crystal & space group & case & method & remark & result & measured \\
\hline
Sb2SeBr & R-3m, #166 & - & r2SCAN+rVV10 & - & ΔEf -0.32 eV per atom & - \\
CsPbMnCl6 & P1, #1 & - & r2SCAN+U+rVV10 & - & energy above the convex hull 46 meV atom⁻¹; calculated density 4.01 g/cm3; energy of formation including the spin-orbit interaction -1.509 eV per atom & - \\
KCrW2O8 & P-3m1, #164 & - & r2SCAN+U & - & mean atomic volume 16.3 Å^3/atom & - \\
BaCuO2(O2) & P-1, #2 & - & r²SCAN & - & energy above the convex hull 83 meV atom⁻¹; energy of cohesion 4.17 eV per atom; calculated density 4.91 g/cm3 & - \\
BaPdS2 & Cmcm, #63 & substitutional fluorine on the sulfur site (F_S), in the growth that favours it most & r2SCAN+rVV10 with HSE06 band edges & - & formation energy (EF = Eg/2) 1.61 eV & - \\
rhodochrosite (MnCO3) & R-3c, #167 & - & rev-vdW-DF2 & in its own antiferromagnetic order & net spin moment 0.00 Bohr magnetons per atom & - \\
Pd8AlGe2 & C2/m, #12 & - & r²SCAN & - & optical dielectric constant (real part, 633 nm) -3.7; imaginary part of the dielectric function at 633 nm 18 & - \\
Be(OH)2 & P212121 & - & r²SCAN & signs depend on the cell's orientation & r63 (ionic) 0.37 pm/V; r41 (ionic) 0.26 pm/V; r52 (ionic) 0.22 pm/V & - \\
CsSb(AsO4)2 & P-3, #147 & - & r²SCAN & - & Vzz at the Cs nucleus 7.87 ×10²¹ V/m²; asymmetry parameter of the electric field gradient at Cs 0.00; modulus of the cesium nuclear quadrupole coupling e²Qq/h 0.653 MHz; highest ν_NQR(Cs) 0.140 MHz; Vzz at the Sb nucleus -0.93 ×10²¹ V/m²; asymmetry parameter of the electric field gradient at Sb 0.00 & - \\
Zr & P63/mmc & (10-12) surface, ending in Zr over 2 Zr & r²SCAN & - & WF 3.96 eV & Zr (α, P63/mmc): work function 4.05 eV \\
Y6CoIn2 & Fm-3m, #225 & - & r²SCAN & - & imaginary dielectric function ε2 (interband only) at 0.5 eV 40; imaginary dielectric function ε2 (interband only) at 0.75 eV 40; imaginary dielectric function ε2 (interband only) at 1 eV 35; imaginary dielectric function ε2 (interband only) at 1.25 eV 26; imaginary dielectric function ε2 (interband only) at 1.5 eV 20; imaginary dielectric function ε2 (interband only) at 2 eV 19 & - \\
C28H29ClCuN3O4 & P1, #1 & - & HSE & - & calculated bandgap energy 3.60 eV & - \\
C9H10Br2N2O3 & P-1, #2 & - & r²SCAN & - & r2SCAN gap without SOC 3.44 eV & - \\
TiTa3Mn4 & P4/mmm, #123 & - & r²SCAN & - & total DOS at the Fermi energy calculated with SOC 0.54 per eV per atom; atomisation energy per atom including spin-orbit effects 5.14 eV per atom & - \\
α-Al2O3 & R-3c, #167 & carbon-carbon pair (C_Al–C_O) & r²SCAN & the host may rearrange around C_Al–C_O(+7); C_Al–C_O(+7) may not be converged; C_Al–C_O(+5) may not be converged; the host may rearrange around C_Al–C_O(+5); a level of C_Al–C_O may be missing & (+7/+5) level relative to the valence band maximum -0.95 eV & - \\
NiIr & Pmma, #51 & - & r²SCAN & - & NN Ni–Ir separation 2.55 angstrom & - \\